## magnesium germanium arsenide (101) (I$\bar{4}$2d) contacted by lanthanum monoselenide (100) (Fm$\bar{3}$m), lattice match 3
r²SCAN+rVV10 with HSE06 band edges results
remark: this method failed a lab check: a barrier's change between two metals on one substrate
Schottky barrier to the conduction band: 0.339 eV
Schottky barrier to the valence band: 1.17 eV

## Cs$_2$Li$_2$NpSe$_4$ in C2/m, Mössbauer hyperfine parameters of 237Np
r²SCAN+rVV10 results
Np Mössbauer isomer shift with respect to NpAl$_2$: 0.00 mm/s

## BiO(IO$_3$) in Pca2$_1$
r²SCAN+rVV10 results
single-crystal elastic constant C11: 119 GPa
single-crystal elastic constant C12: 46.9 GPa
single-crystal elastic constant C13: 42.6 GPa
single-crystal elastic constant C22: 101 GPa
single-crystal elastic constant C23: 41.7 GPa
single-crystal elastic constant C33: 129 GPa

## film of bismuth(01$\bar{1}$2) (R$\bar{3}$m) on NbRuSb(110) (F$\bar{4}$3m)
r²SCAN+rVV10 results
minimum interfacial distance: 2.71 Å
interface dipole potential: -0.14 eV

## Ti$_8$PdAu$_3$ in P4/mmm
r2SCAN meta-GGA results
position of the reflectivity dip: 570 nm
reflectivity at the dip wavelength: 57 %

## Co$_5$Ir$_4$ in I4/mmm
r2SCAN meta-GGA results
d$_{NN}$(Co–Co): 2.53 Å
nearest-neighbour bond length d(Co–Ir): 2.53 Å

## ScTaO$_4$ in Pnc2, Ta self-interstitial ($\mathrm{Ta_{i}}$)
DD-RSH-CAM results
(+5/+4) charge transition level above the VBM: 4.06 eV
(+5/+4) charge transition level below the CBM: 2.29 eV
(+4/+3) charge transition level above the VBM: 4.21 eV
(+4/+3) charge transition level below the CBM: 2.15 eV
(+3/+2) charge transition level above the VBM: 4.70 eV
(+3/+2) charge transition level below the CBM: 1.65 eV

## Li$_2$CaSe$_2$ in P$\bar{3}$m1
TASK results
hole effective mass m$_h$* harmonically averaged over directions: 0.629 mₑ

## RuCo$_4$Si$_5$ in Cmmm
GGA-PBEsol results
volume per atom: 10.9 Å^3/atom

## Bi$_3$InIr$_4$O$_{14}$ in R$\bar{3}$m, (10$\bar{1}$4) surface plane
r2SCAN meta-GGA results
surface energy γ: 1.46 J m-2

## BaLa$_2$PdO$_5$ in P4/mbm
r2SCAN meta-GGA results
vibrational free energy F$_{vib}$ at T = 50 K: 47 meV per atom
vibrational free energy F$_{vib}$ at T = 100 K: 44 meV per atom
vibrational free energy F$_{vib}$ at T = 200 K: 29 meV per atom
vibrational free energy F$_{vib}$ at T = 298 K: 5 meV per atom
vibrational free energy F$_{vib}$ at T = 600 K: -108 meV per atom
vibrational free energy F$_{vib}$ at T = 1000 K: -315 meV per atom

## K3LiPu2Se6 in C2/m
r²SCAN+rVV10 results
energy of cohesion: 3.90 eV atom⁻¹
D$_{calc}$: 5.26 g/cm^3
formation energy per atom including spin-orbit coupling: -1.594 eV atom⁻¹

## CrIr$_7$ in Fm$\bar{3}$m, Pd replacing Ir (PdIr) (next to 12 Ir), 1 in every 28 substituted
r2SCAN meta-GGA results
DOS near E$_F$ (about ±0.4 eV): 0.778 states/eV per atom
spin polarization near E$_F$: 16.30 %
maximum local spin moment: 2.738 μ_B

## SnRuSe in P2$_1$/c
r2SCAN meta-GGA results
remark: metallic, and in good metals electrons carry most of the heat
bulk/shear modulus ratio: 2.78
longitudinal sound velocity v$_L$: 4.48 km s⁻¹
shear sound velocity: 2.21 km s⁻¹
average sound velocity: 2.48 km s⁻¹
T$_{Debye}$: 271 K
κ$_{ph}$,min: 0.67 W/mK

## EuCuBi in P63/mmc
r²SCAN+rVV10 results
abs(C$_Q$) for Cu: 29.3 MHz
highest NQR transition frequency for Cu: 14.6 MHz
V$_{zz}$ at the Bi nucleus: -21.2 ×10²¹ V/m²
EFG asymmetry parameter η at the Bi site: 0.00
abs(C$_Q$) for Bi: 217 MHz
highest NQR transition frequency for Bi: 36.1 MHz

## Zn$_8$SSe$_7$ in P3m1, neutral missing Zn atom (VZn) (site 1 of 8), supercell size: 48 atoms, reference: pure elements
r²SCAN+D3(BJ)-ATM results
remark: doubtful: it includes the strain energy of another functional's geometry
energy of formation: 3.84 eV